{"compound": "BAlN2", "space_group": "R3m", "method": "LDA", "theoretical Eg^dir [eV]": 3.756}
{"compound": "HfInZnZr", "space_group": "P4mm, no. 99", "method": "PET-OMAD-S (machine-learned potential)", "c44 [GPa]": 72.78, "νH": 0.302, "aggregate compressional wave velocity VP [km/s]": 4.130, "transverse acoustic velocity vT in polycrystalline form [km/s]": 2.200, "Debye temperature (elastic) [K]": 272.8}
{"compound": "Au8CuPt2", "space_group": "C2/m, no. 12", "method": "r2SCAN", "DOS(EF) [per eV per atom]": 0.32}
{"compound": "CuPdS2", "space_group": "Pmna", "method": "r2SCAN", "minimum Cu–S interatomic distance [Å]": 2.29, "minimum Pd–S interatomic distance [Å]": 2.33}
{"compound": "Mg2N2Zr", "space_group": "P-3m1, no. 164", "method": "r2SCAN", "SC transition temperature (mu star = 0.10) [K]": 0.49, "SC transition temperature (mu star = 0.16) [K]": 0.00}
{"compound": "As2Ga3InP2", "space_group": "R3m, no. 160", "system": "Sb(As) (site 1 of 4), 1 in 12", "method": "r2SCAN", "theoretical maximum gap around the Fermi energy [eV]": 0.631, "theoretical occupied-unoccupied gap [eV]": 0.631}
{"compound": "Cs2KCmCl6", "space_group": "Fm-3m", "method": "r2SCAN+rVV10 shifted to the HSE06 gap", "static refractive index n(0)": 1.63, "ε∞": 2.65, "optical constant n at 589 nm": 1.65, "Abbe value": 47, "E_onset (direct absorption, α = 1/μm) [eV]": 6.26, "theoretical absorption onset relative to the band gap [eV]": 0.15}
{"compound": "LaPdSb2", "system": "(100) film, about 9 Å thick", "method": "HSE06", "DOS within ~0.2 eV of EF [states/eV per atom]": 0.567}
{"compound": "Br2Cl4Cs2Se", "space_group": "I4/mmm, no. 139", "method": "r2SCAN", "theoretical Eg^dir [eV]": 2.688}
{"compound": "CuO6P2", "space_group": "C2/c, no. 15", "system": "(010) slab", "method": "r2SCAN", "γ_surf [J m-2]": 0.74}
{"compound": "diamond cubic Si", "system": "nearest-neighbor S(Si)–Sn(Si) pair", "method": "HSE06", "E_bind for Fermi energy at the valence band edge (positive if bound) [eV]": 0.45, "E_bind for Fermi energy at mid-gap (positive if bound) [eV]": 0.41, "E_bind for Fermi energy at the conduction band edge (positive if bound) [eV]": 0.32, "E_bind for neutral pair from neutral constituents (positive if bound) [eV]": 0.32}
{"compound": "La3Si4", "space_group": "Cmcm", "method": "r2SCAN", "average atomic basin volume of lanthanum from Bader analysis [Å^3]": 23.5, "average atomic basin volume of silicon from Bader analysis [Å^3]": 24.7}
{"compound": "Nb2Ti3Mn", "space_group": "R-3m", "method": "HSE06", "bulk elastic modulus [GPa]": 165}
{"compound": "NaH2AsO4·H2O", "space_group": "P2_1/m, no. 11", "method": "r2SCAN+rVV10", "constant-volume specific heat capacity at 298 K [J/(g K)]": 0.842}
{"compound": "As3Ba3NbO", "space_group": "Pnma, no. 62", "system": "at 600 K", "method": "r2SCAN+rVV10", "cubic force at classical thermal amplitudes (% of harmonic)": 25, "4ph percentage of the scattering rate of heat-carrying modes": 10, "percentage contribution of tunneling to thermal conductivity": 16}
{"compound": "As4La2MnRh3", "space_group": "P-4m2, no. 115", "method": "r2SCAN", "principal EFG component Vzz at the La site [×10²¹ V/m²]": -1.07, "La-site field-gradient asymmetry parameter": 0.14, "magnitude of the La quadrupole coupling constant [MHz]": 5.31, "highest La NQR frequency [MHz]": 1.14, "principal EFG component Vzz at the Mn site [×10²¹ V/m²]": -0.27, "Mn-site field-gradient asymmetry parameter": 0.92}
{"compound": "In3Sc6Zr", "space_group": "P2_1/m, no. 11", "method": "r2SCAN", "partial DOS of Sc 3d states at EF per eV and Sc atom": 0.96, "partial DOS of Zr 4d states at EF per eV and Zr atom": 0.90, "partial DOS of In 5s states at EF per eV and In atom": 0.018, "partial DOS of In 5p states at EF per eV and In atom": 0.27}
{"compound": "Al5CeNi2", "space_group": "Immm, no. 71", "method": "r2SCAN", "unscreened free-carrier plasma energy ħω_p [eV]": 3.79, "lowest principal unscreened plasma frequency [eV]": 3.51, "lowest-energy plasmon [eV]": 15.08, "solar absorptance at zero transmittance [%]": 43, "visible transmittance T_vis at a film thickness of 10 nm [%]": 21, "hyperbolic bandwidth [eV]": 0.00}
{"compound": "AuC4K3N4", "space_group": "R3c, no. 161", "method": "HSE06", "theoretical Eg [eV]": 5.70}
{"compound": "C6H22Br4N2Sn", "space_group": "P-1, no. 2", "method": "r2SCAN+D3(BJ)", "density ρ [g/cm³]": 2.341, "⟨dNN⟩ [Å]": 1.248, "lattice parameter a [Å]": 6.771, "b [Å]": 7.518, "cell length c [Å]": 8.357, "average distance from the Br site to its first coordination shell [Å]": 2.317}
{"compound": "CdGaScSe2Te2", "space_group": "C2, no. 5", "method": "PBEsol", "shear modulus (VRH average) [GPa]": 9.23, "modulus of elasticity (Hill average) [GPa]": 24.71, "νH": 0.339, "aggregate compressional wave velocity VP [km/s]": 2.760, "transverse acoustic velocity vT in polycrystalline form [km/s]": 1.363}
{"compound": "Ag2PbS2", "space_group": "P-3m1, no. 164", "method": "PBEsol", "remark": "without LO-TO splitting", "maximum zone-center phonon frequency (no LO-TO splitting) [cm⁻¹]": 248}
{"compound": "Nb on CdSe(10-10)", "method": "r2SCAN with HSE06 band edges", "remark": "this method failed a lab check: a barrier's change between two contacts on one III–V crystal; this method failed a lab check: a barrier's change between two nitrides or other such compounds on Si or Ge", "electron injection barrier [eV]": -0.36, "hole injection barrier [eV]": 1.78}
{"compound": "Na4CsI5", "space_group": "Immm", "method": "r2SCAN", "hole conductivity effective mass (directional harmonic mean) [m₀]": 1.186}